Formula & Space group & Method & Result \\
\hline
RhAgS$_{2}$ & No. 156 & r2SCAN & unit cell volume 72.52 Å³; number of atoms in the cell 4 \\
C$_{16}$H$_{4}$Cl$_{4}$N$_{4}$ & No. 2 & rVV10 & unit cell volume 347.1 Å³; number of atoms in the cell 28 \\
InAg$_{2}$SeS$_{2}$ & No. 9 & PET-OMAD-S (machine-learned potential) & unit cell volume 580.1 Å³; number of atoms in the cell 24 \\
Zr2Co & I4/mcm & r2SCAN & unit cell volume (Z = 4) 223.4 Å³ \\
AuCu3-type YIn3 & Pm-3m & PBEsol & volume of the unit cell (4 atoms) 95.22 Å³ \\
LaLi$_{4}$Sb$_{3}$O$_{8}$ & No. 107 & r2SCAN & unit cell volume (32 atoms) 432.8 Å³ \\
Pd$_{3}$Lu & No. 221 & r2SCAN & conventional cell volume 66.40 Å³; number of formula units Z 1 \\
Hg$_{2}$LiRbCl$_{6}$ & No. 148 & r2SCAN+rVV10 & unit cell volume (hexagonal axes) 881.7 Å³; number of formula units Z 3; volume per atom 29.39 Å³ \\